First-principles data

At the r²SCAN level, coloradoite (HgTe) (external pressure of 4 GPa) shows a lattice parameter a of 6.402 angstrom, a density ρ of 8.307 g/cm3, an average nearest-neighbor distance ⟨d<sub>NN</sub>⟩ of 2.772 angstrom, a shortest Te–X distance (X in the first shell) of 2.772 angstrom, a first-shell Te bond distance (max.) of 2.772 angstrom and a volume strain ε<sub>V</sub> of -7.812 %. In experiments on HgTe (F-43m) at ambient pressure, the density is 8.079 g/cm³ (single crystal, 290 K). In experiments on HgTe (zincblende, F-43m) at ambient pressure, a = 6.43 Å (298 K).

At the phonons alone in PBEsol, at 300 K, with spin-orbit coupling level, cubic ReO<sub>3</sub> shows a phonon-limited electrical resistivity at 300 K including spin-orbit coupling of 5.78 μΩ cm and an electron mean free path λ at 300 K (with SOC) of 24.4 nm.

At the PBEsol level, rhombohedral Al<sub>4</sub>C<sub>3</sub> (+1% (0001) biaxial strain) shows a lattice parameter a of 3.371 angstrom, a cell length c of 24.91 angstrom, a density ρ of 2.926 g/cm3, an average nearest-neighbor distance ⟨d<sub>NN</sub>⟩ of 1.972 angstrom, a shortest Al–X distance (X in the first shell) of 1.919 angstrom and a first-shell Al bond distance (max.) of 2.184 angstrom. When unstrained Al4C3 (9R, R-3m) is measured, a = 3.33, c = 24.89 Å (X-ray diffraction). When unstrained Al4C3 (D71, R-3m) is measured, the density is 2.95 g/cm³.

At the r²SCAN+D4 level, TeIBr (P2<sub>1</sub>) shows a net magnetic moment μ of 0.00 Bohr magnetons per atom.

According to r²SCAN, cubic V₃AuN (vanadium gold nitride) (Pm3̄m, #221) has a formation enthalpy of -0.73 eV atom⁻¹.

According to LDA, ScGaAlN<sub>3</sub> (I4mm) (under +3% shear between [110] and [001]) (remark: doubtful) has a conduction-band effective mass of 0.24 m_0.

At the r²SCAN+U level, BeCrO<sub>3</sub> (Pnma) shows a net magnetic moment μ of 0.40 Bohr magnetons per atom.

According to VASP (PBEsol with hybrid band edges), InSe (dopant: Cd, doping density: 10^16.2/cm³, growth: 650 °C at anion share 0.9) has a log10 p (cm^-3) of 0.9868 and a log10 of the compensating charge density in cm⁻³ of 17.63.

According to r²SCAN, RbKO<sub>2</sub> (P-62m) has a weight fraction released as O<sub>2</sub> in the first step of 5.1 %.

At the PBEsol level, the (10-10) surface of hcp Hf (P63/mmc) (10.9 Å film) shows an average DOS within approximately ±0.2 eV of the Fermi level of 1.258 states/eV per atom.

According to LDA, L12 ZnPt<sub>3</sub> (Pm-3m) (remark: doubtful) has an average DOS within approximately ±0.2 eV of the Fermi level of 0.883 states/eV per atom and a mean magnitude of the group velocity on the Fermi surface of 4.126 10⁵ m/s.

According to r²SCAN+rVV10, TlTe (R3m) has a layer exfoliation energy of 16.8 meV/Å².

At the r²SCAN level, LaBiMn<sub>2</sub>O<sub>6</sub> (R32) shows a density ρ of 7.74 g/cm3, an energy above the convex hull of competing phases of 43 meV/atom, an E<sub>coh</sub> of 5.29 eV atom⁻¹ and an electronic DOS g(E<sub>F</sub>) of 0.12 per eV per atom.

At the r²SCAN level, Li<sub>2</sub>Mg<sub>2</sub>HgCd<sub>5</sub> (R-3m) shows an atomic volume of 19.8 Å3/atom.

At the r²SCAN+rVV10 level, Y<sub>3</sub>C (C2/m) (wavelength: 633, thickness: 10) shows a plasma energy (minimum over polarisation directions) of 1.54 eV, a reflectance (633 nm) of 40 %, a Q<sub>LSP</sub> (−ε′/ε″) at 633 nm of 0.00, a L* value of 68, an a* of 1 and a b* (yellowness/blueness) of 3.

According to optB86b-vdW, KAc<sub>5</sub>Bi<sub>4</sub>S<sub>2</sub> (P-3m1) has a formation enthalpy of -1.33 eV atom⁻¹.

At the LDA level, Th3Fe (Cmcm) shows a net magnetic moment μ of 0.00 Bohr magnetons per atom.

At the r²SCAN+rVV10 level, BiSbF<sub>6</sub> (R3) shows a density ρ of 6.19 g/cm3, an energy above the convex hull of competing phases of 65 meV/atom and an E<sub>coh</sub> of 3.86 eV atom⁻¹.

At the PBE level, Ce<sub>2</sub>ZrO<sub>6</sub> (Immm) shows a static k value of 64.0.

At the r²SCAN+rVV10 level, ThMg<sub>4</sub>As<sub>4</sub> (P-3m1) shows an atomic volume of 25.3 Å3/atom.

According to G0W0 from r²SCAN, MgSn<sub>2</sub>Br<sub>4</sub>Cl<sub>2</sub> (C2/m) has a one-shot GW gap E<sub>g</sub> to which the spectrum is adjusted of 4.05 eV and a calculated E<sub>g</sub> (G0W0) of 4.05 eV.

According to WC, CaMg<sub>2</sub>Sb<sub>2</sub> (P-3m1) has a formation enthalpy of -0.75 eV atom⁻¹.

At the r²SCAN+rVV10, from the optical spectrum level, Zr<sub>3</sub>N<sub>2</sub>S (P6<sub>3</sub>/mmc) shows a free-carrier plasma frequency ω<sub>p</sub> of 3.22 eV.

According to r²SCAN, from the optical spectrum, PtCdSn (F-43m) (wavelength: 633, thickness: 10) has a free-carrier plasma frequency ω<sub>p</sub> of 7.14 eV.

According to r²SCAN+rVV10, Cs2AgPdI5 (Amm2) has a formation enthalpy of -0.93 eV atom⁻¹.

According to r²SCAN, Li<sub>2</sub>NiGe (F-43m) has a density ρ of 5.00 g/cm3, an E<sub>coh</sub> of 3.27 eV atom⁻¹ and an electronic DOS g(E<sub>F</sub>) of 0.41 per eV per atom.

According to PBEsol, B3 ZnO (external pressure of 6 GPa) has a conduction-band effective mass of 0.13 m_0. In experiments on ZnO (phase not stated) at ambient pressure, the electron mass is 0.27 m_e (4 K).

At the r²SCAN+U level, NaScCrF<sub>6</sub> (Pc) shows a density ρ of 3.26 g/cm3 and an energy above the convex hull of competing phases of 32 meV/atom.

According to r²SCAN, Ba<sub>4</sub>Gd<sub>2</sub>Co<sub>2</sub>O<sub>11</sub> (Cm) has a density ρ of 6.03 g/cm3 and an E<sub>coh</sub> of 5.62 eV atom⁻¹.

According to r²SCAN, for the best-conducting or the mean polarisation, BiThTe (P4/nmm) has a lowest plasmon energy (best-conducting or mean polarization) of 15.86 eV.

At the PBEsol level, ZnCdSeTe (Pmm2) (remark: without LO-TO splitting) shows a highest Γ-point phonon frequency of 184 1/cm.

According to r²SCAN+U, LiCoVF6 (P42nm) has a density ρ of 3.85 g/cm3 and an energy above the convex hull of competing phases of -8 meV/atom.